compound & space group & system & method & result \\
\hline
tetragonal Cu2CdSnTe4 & I-42m & under biaxial strain of +1.2% in the (110) plane & PBEsol & energy difference ΔE with respect to the unstrained lattice 2.127 meV/atom; mean in-plane normal stress in the tension-positive convention 1.020 GPa \\
monoclinic CaMgTaN3 & P21/m & - & r2SCAN & energy separation ΔE to the next valence band 0.13 eV \\
tetragonal Zr2IrSi2 & P4/mbm & - & r2SCAN & resistivity–mean free path product along the worst axis 43.2 ×10⁻¹⁶ Ω m² \\
BaAl2Te4 & P4/nbm & at 300 K & r2SCAN+rVV10 & frequency below which phonons contribute 50% of κ_L 33 cm^-1; frequency below which phonons contribute 90% of κ_L 295 cm^-1 \\
orthorhombic Ta4NiPd5 & Cmmm & - & r2SCAN & lowest zone-center optical phonon frequency (negative if imaginary) 76.06 cm^-1 \\
P63/mmc Hf(0001) on Fm-3m La(111) & - & - & r2SCAN+rVV10 & work per unit area to separate the interface into two free surfaces 2.59 J/m²; d_min (film–substrate) 3.13 Å; contact potential difference Φ(Hf) − Φ(La) 1.20 eV \\
Ca4Ag3Ga & Pmm2 & - & r2SCAN & elastic constant C11 41.1 GPa; elastic constant C12 34.7 GPa; elastic constant C13 26.0 GPa; elastic constant C22 61.1 GPa; elastic constant C23 34.2 GPa; elastic constant C33 59.6 GPa \\
monoclinic BaNbV2O8 & C2/m & - & HSE06 & theoretical band gap in one spin channel 4.51 eV \\